We ran r2SCAN on Y₈Pd₂Pt [C2/m] and found that its magnetisation is 0.026 T and its spin polarisation at Fermi level is 3 %. When CaIr₂Si [I4₁/amd] is calculated with r2SCAN, the magnetisation is 0.016 T and the spin polarisation at Fermi level is -6 %. We ran r2SCAN+U on CuNi₂Fe₃(PO₄)₆ [R3] and found that its magnetisation is 0.42 T and its spin polarisation at Fermi level is 73 %. We ran r2SCAN+U on Mn2Sc2O7 [Fd-3m] and found that its magnetisation is 0.63 T. When Y2Pt2Al3 [C2/m] is calculated with r2SCAN, the magnetisation is 0.041 T and the spin polarisation at Fermi level is 15 %. When Sc₆FeAl₂ [P6̄2m] is calculated with r2SCAN, the magnetisation is 0.048 T and the spin polarisation at Fermi level is 27 %. When Fe₃Pt₂ [P4/mmm] is calculated with r2SCAN, the magnetisation is 1.72 T and the spin polarisation at Fermi level is -60 %. When LaRuAsF [P4/nmm] is calculated with r2SCAN, the magnetisation is 0.035 T and the spin polarisation at Fermi level is 16 %. We ran r2SCAN on Y12Co6Zn [Im-3] and found that its magnetisation is 0.025 T and its spin polarisation at Fermi level is -20 %. When NaPtPuO₆ [P3̄1c] is calculated with r2SCAN, the magnetisation is 0.095 T. We ran r2SCAN+U on K₃WF₇ [Cm] and found that its magnetisation is 0.13 T. When Fe₃Ni₃B₂ [P2₁] is calculated with r2SCAN, the magnetisation is 1.26 T and the spin polarisation at Fermi level is -38 %.